Simulation summary

r2SCAN+rVV10 gives orthorhombic CsTmCdTe3 (space group #63) an isochoric heat capacity C_V at T = 50 K of 90.0 J/(mol K), an isochoric heat capacity C_V at T = 100 K of 128.4 J/(mol K), an isochoric heat capacity C_V at T = 200 K of 143.4 J/(mol K), an isochoric heat capacity C_V at T = 298 K of 147.0 J/(mol K), an isochoric heat capacity C_V at T = 600 K of 148.8 J/(mol K) and an isochoric heat capacity C_V at T = 1000 K of 149.4 J/(mol K).